r²SCAN run on Nb2MgO6 (space group P21/c), evaluated at temperature T = 300 K finished: cubic forces at classical thermal displacements percent of harmonic = 14, four phonon percent of heat carrying phonons scattering = 5, tunnelling percent of conductivity = 10
r²SCAN+rVV10 run on GaAsSeS3 (space group P1), evaluated at temperature T = 300 K finished: cubic forces at classical thermal displacements percent of harmonic = 17, four phonon percent of heat carrying phonons scattering = 13, tunnelling percent of conductivity = 1
r²SCAN run on Pd2AgS3 (space group P-3m1), evaluated at temperature T = 300 K finished: cubic forces at classical thermal displacements percent of harmonic = 18, four phonon percent of heat carrying phonons scattering = 17, tunnelling percent of conductivity = 11
r²SCAN+rVV10 run on WTeSe (space group P-3m1), evaluated at temperature T = 600 K finished: cubic forces at classical thermal displacements percent of harmonic = 19, four phonon percent of heat carrying phonons scattering = 5, tunnelling percent of conductivity = 1